{"formula": "Ti-Rh compound TiRh2", "sg": "Cmmm, no. 65", "case": "(001) biaxial strain, ε = +1%", "xc": "HSE", "softest optical mode frequency at q = 0 (negative if unstable) [cm⁻¹]": 97.26}
{"formula": "AtBr3Zr", "sg": "Cc, no. 9", "xc": "r2SCAN+rVV10", "EFG tensor eigenvalue V_zz for Zr [×10²¹ V/m²]": -2.13, "η of the EFG at Zr": 0.26, "magnitude of C_Q(Zr) [MHz]": 9.05, "highest NQR transition frequency for Zr [MHz]": 2.68, "EFG tensor eigenvalue V_zz for At [×10²¹ V/m²]": 34.8, "η of the EFG at At": 0.70}
{"formula": "nickel orthosilicate", "sg": "Fd-3m, no. 227", "xc": "r2SCAN+U", "remark": "in its own antiferromagnetic order", "magnetic moment [μ_B/atom]": 0.00}
{"formula": "Tm-Cu-Sn compound TmCuSn", "sg": "P6_3/mmc, no. 194", "case": "(21-30) surface, terminated by Cu (out of CuSn) over Sn (out of CuSn) and 2 Tm", "xc": "r²SCAN", "work function φ [eV]": 4.12}
{"formula": "Br4Cs2Se", "sg": "I4/mmm, no. 139", "xc": "r2SCAN+rVV10", "calculated bandgap energy [eV]": 2.07}
{"formula": "Ba2PSbZn", "sg": "P2_1/m, no. 11", "xc": "r2SCAN+SOC", "remark": "The undoped crystal's own electrons and holes change the coefficient by 10 μV/K or more up to 10¹⁸ per cm³ at 600 K and up to 10¹⁹ at 900 K, and the second set's often at heavier doping and lower temperature too. Those values hang on the gap, and on giving electrons and holes the same relaxation time. r2SCAN usually makes a gap too narrow. HSE06 gives these bands a gap of 0.92 eV", "thermopower S (undoped, best-conducting direction, 600 K) [μV K⁻¹]": 356, "thermopower S (undoped, best-conducting direction, 900 K) [μV K⁻¹]": 228, "intrinsic Seebeck coefficient along the second most conductive axis at 600 K [μV K⁻¹]": -44, "intrinsic Seebeck coefficient along the second most conductive axis at 900 K [μV K⁻¹]": -28, "intrinsic S at T = 600 K along the principal axis with the smallest σ [μV K⁻¹]": -326, "intrinsic S at T = 900 K along the principal axis with the smallest σ [μV K⁻¹]": -285}
{"formula": "Er-Pt-Ga compound Er3Pt2Ga9", "sg": "Immm, no. 71", "xc": "r²SCAN", "free-carrier plasma frequency [eV]": 4.10, "rms electron group velocity at E_F [×10⁵ m/s]": 6.52, "ρ·λ [×10⁻¹⁶ Ω m²]": 20.4, "smallest principal plasma frequency [eV]": 2.87, "plasma frequency along the direction where it is highest [eV]": 4.66, "product of resistivity and electron mean free path along the most favourable axis [×10⁻¹⁶ Ω m²]": 15.7}
{"formula": "AsCl2Gd3S5", "sg": "Cc, no. 9", "xc": "r²SCAN", "EFG tensor eigenvalue V_zz for As [×10²¹ V/m²]": -16.6, "η of the EFG at As": 0.07, "magnitude of C_Q(As) [MHz]": 125, "highest NQR transition frequency for As [MHz]": 62.5}
{"formula": "orthorhombic Y4C5(010)/monoclinic Y2GeO5(20-1) interface", "xc": "r2SCAN+rVV10", "minimum distance across the interface d_min [Å]": 2.17, "potential step due to the interface dipole [eV]": 0.41}
{"formula": "double perovskite CrFeLa2O6", "sg": "P2_1/c, no. 14", "xc": "r2SCAN+U", "frequency of the lowest Γ-point optical mode [cm⁻¹]": 82}
{"formula": "cubic AlAs(111)A/trigonal La2O2S(0001) interface", "xc": "r2SCAN+rVV10", "work of interfacial separation [J m⁻²]": 1.83, "minimum distance across the interface d_min [Å]": 1.84, "potential step due to the interface dipole [eV]": 1.94}
{"formula": "C6H18N2O6P2", "sg": "P2_1/c, no. 14", "xc": "r2SCAN+rVV10", "nearest-neighbour bond length d(H–O) [Å]": 1.04, "nearest-neighbour bond length d(H–N) [Å]": 1.06, "nearest-neighbour bond length d(C–H) [Å]": 1.09, "nearest-neighbour bond length d(P–O) [Å]": 1.51}
{"formula": "Ti-Bi compound TiBi2", "sg": "Fddd, no. 70", "case": "dilute limit of Cu doping", "xc": "r²SCAN", "remark": "it replaces Ti; with a chemical potential of -0.48 eV for the replaced atom", "E_sol relative to the pure solute element [eV]": 1.10}
{"formula": "Zr-Ni-Al compound ZrNiAl2", "sg": "R-3m, no. 166", "xc": "r²SCAN", "optical reflectivity R at 450 nm [%]": 52, "optical reflectivity R at 550 nm [%]": 49, "optical reflectivity R at 633 nm [%]": 49, "optical reflectivity R at 650 nm [%]": 49}
{"formula": "Hf2TiPd4P4 (hafnium titanium palladium phosphide)", "sg": "Pm, no. 6", "case": "-2.25% strain applied along the [001] axis", "xc": "r²SCAN", "maximum first-shell bond length around titanium [Å]": 3.012, "avg. transverse strain ε_T [%]": 0.790}
{"formula": "TiMnIrGe (titanium manganese iridium germanide)", "sg": "F-43m, no. 216", "xc": "r²SCAN", "C11 [GPa]": 396, "C12 [GPa]": 162, "C44 [GPa]": 119}
{"formula": "As2O7SrZn", "sg": "P2_1/c, no. 14", "case": "free holes", "xc": "HSE06+SOC", "remark": "The holes are so heavy that they may hop rather than move in bands, which the calculation assumes", "thermoelectric power (TEP) at 900 K with doping of 1e+18 per cubic centimetre [μV K⁻¹]": 843, "thermoelectric power (TEP) at 900 K with doping of 1e+19 per cubic centimetre [μV K⁻¹]": 645, "thermoelectric power (TEP) at 900 K with doping of 1e+20 per cubic centimetre [μV K⁻¹]": 447, "thermoelectric power (TEP) at 900 K with doping of 1e+21 per cubic centimetre [μV K⁻¹]": 248}
{"formula": "OsOCl4", "sg": "I4/m", "xc": "r2SCAN+rVV10", "N(E_F) including spin-orbit coupling [per eV per atom]": 0.16, "E_coh with spin-orbit coupling [eV/atom]": 3.44}
{"formula": "MnTaN (manganese tantalum nitride)", "sg": "P4/nmm, no. 129", "case": "double counting: following, bands: pbesol, kelvin: 600", "xc": "PBEsol+DMFT at 600 K, paramagnetic", "DMFT spectral gap in the paramagnetic state [eV]": 0.0, "DFT+DMFT mass enhancement factor": 4.01, "Sommerfeld coefficient γ per formula unit from DMFT [mJ/(mol K²)]": 66.3, "long-time local moment from DMFT [μ_B]": 1.81, "DMFT instantaneous local magnetic moment [μ_B]": 2.58}
{"formula": "Ge3S4Tl2", "sg": "P-3m1, no. 164", "xc": "r2SCAN+rVV10", "sliding energy barrier [meV/Å^2]": 2.19}
{"formula": "In2WN4 (indium tungsten nitride)", "sg": "Fd-3m, no. 227", "xc": "HSE", "hole Fermi surface complexity factor (HSE06)": 1.7, "smallest eigenvalue of the HSE06 hole effective mass tensor [mₑ]": 0.73, "HSE06 hole effective mass along the heaviest direction [mₑ]": 0.73, "smallest HSE06-calculated vertical energy distance from the hole band to the next band near the VB edge [eV]": 0.02, "assured hole complexity factor calculated with the HSE06 hybrid functional": 1.7, "assured HSE06 hole DOS effective mass [mₑ]": 1.03}
{"formula": "ClHPaSe", "sg": "R3m, no. 160", "xc": "r2SCAN+rVV10", "interband part of Im ε(ω) at a photon energy of 3 eV": 4.2, "interband part of Im ε(ω) at a photon energy of 5 eV": 2.2}
{"formula": "AsSTh", "sg": "P4/nmm, no. 129", "xc": "r²SCAN", "interband part of Im ε(ω) at a photon energy of 3 eV": 7.7, "interband part of Im ε(ω) at a photon energy of 5 eV": 12}
{"formula": "BaIn2TeSe3", "sg": "C2", "case": "-3% biaxial strain in the (100) plane", "xc": "GGA-PBEsol", "softest optical mode frequency at q = 0 (negative if unstable) [cm⁻¹]": 27.24, "average high-frequency dielectric constant": 7.913, "polarization-averaged long-wavelength refractive index": 2.813}
{"formula": "Zn7Be8OsS16 (zinc beryllium osmium sulfide)", "sg": "P1, no. 1", "xc": "r²SCAN", "formation enthalpy [eV/atom]": -0.91}
{"formula": "Sn2WO5 (tin tungsten oxide)", "sg": "P2_1/c, no. 14", "xc": "r2SCAN+rVV10", "remark": "without LO-TO splitting", "highest phonon wavenumber at q = 0 (without LO–TO splitting) [cm⁻¹]": 942}
{"formula": "SrTiSi3O9", "sg": "P-6c2", "xc": "r²SCAN", "nearest-neighbour bond length d(Si–O) [Å]": 1.61, "nearest-neighbour bond length d(Ti–O) [Å]": 1.95, "nearest-neighbour bond length d(Sr–O) [Å]": 2.65}
{"formula": "cobalt distannide", "sg": "Fm-3m, no. 225", "case": "(001) biaxial strain, ε = -0.5%", "xc": "MACE-MPA-0 (machine-learned potential)", "softest optical mode frequency at q = 0 (negative if unstable) [cm⁻¹]": 146.3}
{"formula": "Tl3Ce3NpS8 (thallium cerium neptunium sulfide)", "sg": "R-3m, no. 166", "xc": "r2SCAN+rVV10", "distance to the convex hull [meV/atom]": 43, "cohesive energy (E_coh) [eV/atom]": 5.00, "crystallographic density D_x [g/cc]": 5.73, "E_form (SOC) [eV/atom]": -1.660}
{"formula": "ZnVO(SeO3)2", "sg": "P21/c", "xc": "HSE", "high-frequency dielectric constant": 3.37, "optical index n": 1.84, "birefringence": 0.163, "electronic zero-frequency reflectivity R(0)": 0.087, "clamped-ion polarisability [Å³ per formula unit]": 16.4}
{"formula": "KAu4Sn6", "sg": "Fddd", "xc": "r²SCAN", "optical reflectivity R at 450 nm [%]": 61, "optical reflectivity R at 550 nm [%]": 65, "optical reflectivity R at 633 nm [%]": 67, "optical reflectivity R at 650 nm [%]": 67}
{"formula": "Ag2CdO4", "sg": "I41/a", "case": "electrons", "xc": "HSE06+SOC", "thermoelectric power (TEP) at 300 K with doping of 1e+18 per cubic centimetre [μV K⁻¹]": -571, "thermoelectric power (TEP) at 300 K with doping of 1e+19 per cubic centimetre [μV K⁻¹]": -373, "thermoelectric power (TEP) at 300 K with doping of 1e+20 per cubic centimetre [μV K⁻¹]": -184, "thermoelectric power (TEP) at 300 K with doping of 1e+21 per cubic centimetre [μV K⁻¹]": -52}